DFT results

Compound	Space group	Theory	Result
tetragonal Rb2CaSnBr6	P4/mmm, no. 123	PET-OMat-S (machine-learned potential)	unit cell volume 393.7 Å³; number of formula units Z 1
cubic CaLi	Pm-3m, no. 221	rSCAN	unit cell volume (Z = 1) 64.53 Å³
tetragonal MnFeNi6	P4/mmm, no. 123	DFT (PBE)	unit cell volume 90.04 Å³; number of atoms in the cell 8
monoclinic MgZn3S3Se	Cm, no. 8	N12	unit cell volume 330.9 Å³; number of formula units Z 2; volume per atom 20.68 Å³
tetragonal MoMn2Al	P4/mmm, no. 123	PET-OMat-S (machine-learned potential)	unit cell volume (Z = 1) 51.34 Å³
trigonal TaTi2W3C3	P3m1, no. 156	DFT (PBEsol)	unit cell volume 112.9 Å³; number of formula units Z 1
rhombohedral Ba2O(CN2)	R-3m, no. 166	HSE06+D3	unit cell volume (hexagonal axes, 18 atoms) 355.3 Å³
orthorhombic Co2NiSi6	Immm, no. 71	MACE-MPA-0 (machine-learned potential)	unit cell volume (18 atoms) 235.3 Å³